| compound | space group | theory | remark | result |
|---|---|---|---|---|
| Ag2HgSe2 | C2/m | r²SCAN | - | unit cell volume 259.7 Å³; number of formula units Z 2 |
| Sr3Ga2N4 | Pnna | HSE | - | unit cell volume 579.6 Å³; number of atoms in the cell 36 |
| monoclinic FeIr2 | P21/m, no. 11 | PET-OMat-S (machine-learned potential) | - | unit-cell volume (Z = 2) 78.90 Å³ |
| Ga2PSb | P3m1 | GGA-PBE | - | unit cell volume 101.0 Å³; number of atoms in the cell 4 |
| tetragonal Cs2CdCl2F2 | I4/mmm, no. 139 | r2SCAN+rVV10 | - | cell volume (14 atoms) 359.1 Å³; volume per atom 25.65 Å³ |
| orthorhombic Ta6W5Al | Immm, no. 71 | EAM (force field) | - | cell volume (Z = 2) 409.9 Å³; volume per atom 17.08 Å³ |
| monoclinic Cd2Zn2Te3Se | C2, no. 5 | HSE06+D3 | - | cell volume 461.8 Å³; number of formula units Z 2; volume per atom 28.86 Å³ |
| Au3Pd2In | P-6m2 | GGA-PBEsol | - | volume of the conventional unit cell 100.5 Å³; number of formula units Z 1 |
| MnNiP4 | P2/m | GGA-PBEsol | - | unit cell volume 76.69 Å³; number of atoms in the cell 6 |
| KNO2 | P21/c | r²SCAN | - | unit cell volume (16 atoms) 281.6 Å³ |
| NaRbSe | P4/nmm | SCAN | - | unit-cell volume 202.4 Å³; number of formula units Z 2; volume per atom 33.74 Å³ |
| monoclinic B6P3AsSb2 | Pm, no. 6 | GGA-PBEsol | - | volume of the conventional unit cell (12 atoms) 166.6 Å³ |
| Hf2Ni2Sn | Ama2 | r²SCAN | - | unit cell volume (40 atoms) 711.6 Å³ |
| MgRuRhSi | F-43m | AM05 | - | volume of the unit cell (Z = 4) 207.7 Å³ |
| Al2CTe | I-42d | r²SCAN | - | volume of the conventional unit cell 298.7 Å³; number of atoms in the cell 16; volume per atom 18.67 Å³ |
| Zr4WC4 | I4/m | vdW-DF-C09 | - | cell volume 241.5 Å³; number of formula units Z 2; volume per atom 13.42 Å³ |
| B2 MgAg | - | TPSS | - | unit cell volume 36.34 Å³; number of formula units Z 1 |
| hexagonal HoHg2 | P-62m, no. 189 | GGA-PBEsol | - | cell volume 204.2 Å³; number of formula units Z 3 |
| cubic WCo2Al | Fm-3m, no. 225 | GGA-PBEsol | - | unit cell volume 196.8 Å³; number of atoms in the cell 16 |
| rhombohedral Mn2Fe2Co | R-3m, no. 166 | r²SCAN | - | cell volume V (hexagonal axes) 152.0 Å³; number of atoms in the cell 15 |
| trigonal Mg2In2S5 | P-3m1, no. 164 | r²SCAN | - | cell volume V 205.3 Å³; number of atoms in the cell 9 |
| hexagonal ScAuSn | P63mc, no. 186 | r2SCAN+D3(BJ)-ATM | - | unit cell volume (6 atoms) 127.2 Å³; volume per atom 21.20 Å³ |
| cubic LaH | Fm-3m, no. 225 | GGA-PBEsol | - | unit-cell volume (Z = 4) 138.4 Å³ |
| orthorhombic Ba3YInSb4 | P212121, no. 19 | HSE | - | unit cell volume (Z = 4) 1397 Å³ |
| trigonal ZrNi2As2 | P-3m1, no. 164 | vdW-DF3-opt2 | - | volume of the conventional unit cell 80.70 Å³; number of formula units Z 1 |
| Sr4SnS5 | I4/m | HSE | - | unit cell volume (20 atoms) 541.1 Å³; volume per atom 27.05 Å³ |
| trigonal ordered Ge0.5Si0.5C | P3m1, no. 156 | PET-OMat-S (machine-learned potential) | - | volume of the conventional unit cell 135.8 Å³; number of atoms in the cell 12 |
| rhombohedral InTlF6 | R-3, no. 148 | r²SCAN | doubtful: it relaxed to a cell whose proportions differ from the given one's by over 8% | unit-cell volume (hexagonal axes) 360.1 Å³; number of atoms in the cell 24 |
| orthorhombic ordered Ba1.5Sr0.5Zn4AlSn3 | Fmm2, no. 42 | r²SCAN | - | unit cell volume (80 atoms) 1941 Å³ |
| tetragonal Mg4SiGe | P4/mmm, no. 123 | GGA-PBE | - | cell volume V 130.2 Å³; number of formula units Z 1; volume per atom 21.70 Å³ |
| cubic NbMn3Ag2C | Fd-3m, no. 227 | GGA-PBE | - | unit cell volume 1626 Å³; number of formula units Z 16 |
| orthorhombic GaSCl | Pnnm, no. 58 | vdW-DF3-opt2 | - | unit cell volume 280.8 Å³; number of formula units Z 4 |